Simulation summary

SnGeN2 (Ima2) was studied in GGA-PBEsol, where its cell volume V equals 221.1 Å³ and its number of atoms in the cell equals 16.

Within r²SCAN, ordered ScTe0.75Se0.25 (Cmmm) is found to have a cell volume V of 388.3 Å³, a number of atoms in the cell of 16 and a volume per atom of 24.27 Å³.

ZnCdHg10Te12 (P1) was studied in PET-OMAD-S (machine-learned potential), where its cell volume V (24 atoms) equals 710.0 Å³.

Sr2Co2VF12 (P-1) was studied in PBE+U, where its cell volume V (17 atoms) equals 231.2 Å³.

Cd4Zn2Se2TeS3 (P1) was studied in PET-MAD-S 1.6 (machine-learned potential), where its cell volume V equals 309.4 Å³, its number of formula units Z equals 1 and its volume per atom equals 25.78 Å³.

RbErMgCl6 (P-31c) was studied in r2SCAN+rVV10, where its cell volume V equals 542.5 Å³ and its number of formula units Z equals 2.

Within PBE+D3(BJ), chalcopyrite CdGeAs2 is found to have a cell volume V (Z = 4) of 408.0 Å³.

Within r2SCAN+rVV10, Cs2SeF6 (P-3m1) is found to have a cell volume V of 164.7 Å³ and a number of formula units Z of 1.